Within r2SCAN+rVV10, C₄H₁₀Cl₄S₂Te (#4) is found to have a 3p-projected electron count per S site in the occupied bands of 4.0, a 3p-projected electron count per Cl site in the occupied bands of 5.5 and a DOS-weighted average of E − E_VBM over occupied Cl 3p states of -2.19 eV.
LaRhGeF (P4/nmm) was studied in r2SCAN, where its first-neighbor distance r(Rh–Ge) equals 2.46 Å and its first-neighbor distance r(La–F) equals 2.59 Å.
Within HSE06, tetragonal BaTiO₃ is found to have a computed direct gap Eg^dir of 3.89 eV, a computed SOC-corrected band gap of 3.37 eV, a density of 6.00 g cm⁻³ and an energy above the convex hull of competing phases of -26 meV/atom. Measurements on BaTiO3 (P4mm) find a smallest direct gap of 3.05 eV (tetragonal, single crystal, 298 K, from k^2 extrapolation, optical absorption edge), a band gap of 3.3 eV (tetragonal) and a density of 6.1 g/cm³ (filler, printed as specific gravity).
Within vdW-DF-cx, filled skutterudite LaRu₄P₁₂ is found to have a magnetization M of 0.00 μB per atom.
Ir2Si on Si(110) was studied in r2SCAN with HSE06 band edges, where its n-type Schottky barrier height equals 0.679 eV and its p-type Schottky barrier height equals 0.440 eV.
Mn2GaSi (Immm) was studied in r2SCAN (remark: doubtful), where its highest zone-center phonon frequency of the computed cell equals 309.1 cm⁻¹.
Bi2 Pd3 Te2 (#12) was studied in r2SCAN, where its DOS(EF) equals 0.27 per eV per atom.
Within HSEsol, Ca1 O2 Zn1 (#166) is found to have a computed direct gap Eg^dir of 4.50 eV, a density of 3.66 g cm⁻³ and an energy above the convex hull of competing phases of 206 meV/atom.
Am3 O3 Sb1 (#12) was studied in r2SCAN, where its magnetization M equals 2.63 μB per atom.
Within r2SCAN with HSE06 band edges, Ag on Cu's site in AgCu2PS4 (Pmn21) (in the growth that favours it most) (remark: further charges may be stable) is found to have an energy of formation for net charge 0 with the electron chemical potential at the VBM of 0.16 eV.
Within r2SCAN+rVV10, Au1 Eu1 Sb1 (#194) is found to have an average Bader volume of Eu of 20.7 Å³, an average Bader volume of Au of 27.6 Å³ and an average Bader volume of Sb of 30.4 Å³.
Within r2SCAN, Ca2 Mg1 P2 (#36) is found to have a ΔHf of -1.25 eV/atom.